crystal; symmetry; method; result
Co2Sn3; R-3c; DFT-r2SCAN; "magnetic Curie temperature 241 K; mean-field ordering temperature 282 K; TCW 282 K"
CrCo2Ru; I-4m2; MACE-MPA-0 (machine-learned potential); "Hill shear modulus 122.5 GPa; aggregate Young's modulus Y (VRH) 310.8 GPa; C11 334.9 GPa; C12 178.9 GPa; C13 157.6 GPa; C33 354.2 GPa"